Calculated properties

r2SCAN gives scandium iridium silicide (Sc2IrSi2) in C2/m a reflectance (450 nm) of 45 %, a reflectance (550 nm) of 44 %, a reflectance (633 nm) of 46 % and a reflectance (650 nm) of 45 %.
the learned potential PET-MAD, at its own relaxed structure and not DFT's gives yttrium zinc oxide (Y2Zn2O5) in C2/c a volume in a learned potential, at its own relaxed structure of 13.93 Å³ per atom, a formation energy in a learned potential, at its own relaxed structures of -2.805 eV per atom and an energy above rivals in a learned potential, at its own relaxed structures of 97 meV per atom.